DFT results

LDA predicts that aluminum indium arsenide (Al3InAs4) (space group P-43m, no. 215) has a unit cell volume of 188.0 Å³, a number of formula units Z of 1 and a volume per atom of 23.50 Å³.
MACE-MPA-0 (machine-learned potential) predicts that strontium zirconium ruthenium oxide (Sr2ZrRuO6) (space group Pmm2, no. 25) has a unit cell volume of 137.8 Å³ and a number of atoms in the cell of 10.
PET-MAD-S 1.6 (machine-learned potential) predicts that AuHgPbP2 (space group Cm) has a unit cell volume (Z = 4) of 461.0 Å³ and a volume per atom of 23.05 Å³.
r2SCAN predicts that scandium titanium ruthenium oxide (ScTiRuO6) (space group P-31c, no. 163) has a unit cell volume of 199.6 Å³ and a number of formula units Z of 2.
PBEsol gives TbPt4Au (space group F-43m) a unit cell volume (Z = 4) of 414.3 Å³.
MACE-MPA-0 (machine-learned potential) predicts that scandium bismuth oxide (ScBiO3) (space group R3c, no. 161) has a unit cell volume (hexagonal axes) of 427.4 Å³ and a number of atoms in the cell of 30.
r2SCAN gives Y2TiN2 (space group C2) a unit cell volume of 1244 Å³, a number of formula units Z of 16 and a volume per atom of 15.55 Å³.
HSEsol gives rubidium mercury palladium chloride (Rb2Hg2PdCl8) (space group C2/m, no. 12) a unit cell volume of 722.5 Å³ and a number of atoms in the cell of 26.